First-principles data

Task: estimate the r²SCAN+rVV10 result for Mo$_2$Ti$_3$Sc$_5$B$_{14}$C$_3$ [P3m1] (partner: Cu(001)).
Answer: DFT (r2SCAN+rVV10) work of adhesion to the copper (001) surface 4.50 J m⁻²

Task: estimate the DFT-r2SCAN result for AlFeSm$_3$S$_7$ [P6$_3$].
Answer: Sm RMS displacement per axis at 0 K 0.037 angstrom, Fe RMS displacement per axis at 0 K 0.051 angstrom, Al RMS displacement per axis at 0 K 0.050 angstrom and S RMS displacement per axis at 0 K 0.051 angstrom

Task: estimate the DFT-r2SCAN result for Fe$_5$Y$_2$B$_4$ [Fmmm].
Answer: intraband plasma frequency 2.41 eV, square root of the mean-square Fermi velocity 3.10 ×10⁵ m/s, ρ$_{0λ}$ product 28.1 ×10⁻¹⁶ Ω m², minimum plasma energy ħω_p 1.97 eV, ω$_p$,max 2.76 eV and product of bulk resistivity and mean free path (ρ$_{0λ}$) along the optimal axis 21.8 ×10⁻¹⁶ Ω m²

Task: estimate the DFT-r2SCAN result for Li$_3$AlB$_2$O$_6$ [P$\bar{1}$] (temp. 600 K).
Answer: median group velocity v$_g$ of the heat carriers in the most thermally resistive direction 2.2 km s⁻¹ and median heat-carrier lifetime in the least thermally conductive direction 2.8 ps